Calculated properties

r2SCAN+rVV10 predicts that tetragonal FeV2Si2 (P4/mbm) has a unit cell volume of 125.8 Å³ and a number of atoms in the cell of 10. hybrid DFT (HSE06) gives rhombohedral Nb4GaC2 (R-3m) a unit cell volume (hexagonal axes) of 298.1 Å³ and a number of formula units Z of 3. BLYP predicts that tetragonal HfVSn (I4/mmm) has a cell volume V (Z = 4) of 244.4 Å³. SG4 predicts that rhombohedral Sr2Ir3Rh (R-3m) has a unit cell volume (hexagonal axes) of 334.6 Å³ and a number of formula units Z of 3. DFT (PBE) predicts that hexagonal Ta2AlB6 (P6/mmm) has a cell volume (Z = 1) of 80.91 Å³ and a volume per atom of 8.990 Å³. DFT (PBEsol) predicts that cubic Ba2ZnMoO6 (Fm-3m) has a volume of the unit cell of 524.6 Å³, a number of atoms in the cell of 40 and a volume per atom of 13.11 Å³. DFT (PBE) gives nitratine (NaNO3) a volume of the unit cell (hexagonal axes, 30 atoms) of 395.1 Å³. vdW-DF2 gives HgCl2 (Pnma) a volume of the conventional unit cell (Z = 4) of 364.3 Å³ and a volume per atom of 30.36 Å³. hybrid DFT (HSE06) gives cubic Sb12SiO20 (I23) a unit cell volume of 980.8 Å³ and a number of atoms in the cell of 66. PET-OMAD-S (machine-learned potential) predicts that rhombohedral LaPd2Au (R-3m) has a unit cell volume (hexagonal axes, Z = 3) of 254.9 Å³. DFT (PBEsol) gives P2-NaCoO2 (P63/mmc) a cell volume (Z = 2) of 74.59 Å³. DFT (PBE) predicts that hexagonal K5NiAs2 (P6_3/mmc) has a unit cell volume (Z = 2) of 544.0 Å³ and a volume per atom of 34.00 Å³.